DFT results

We ran HSE06 hybrid DFT on Al2Si7C7N2 in Cmc21 and found that its smallest vertical energy difference, up to 5 eV, between the electron band and the next band near the conduction band edge in HSE06 is 0.28 eV.

When Ga4SnO8 in C2/m is calculated with HSE06 hybrid DFT, the smallest vertical energy difference, up to 5 eV, between the electron band and the next band near the conduction band edge in HSE06 is 2.95 eV.

We ran HSE06 hybrid DFT on wurtzite aluminum nitride in No. 186 and found that its smallest vertical energy difference, up to 5 eV, between the electron band and the next band near the conduction band edge in HSE06 is 2.51 eV.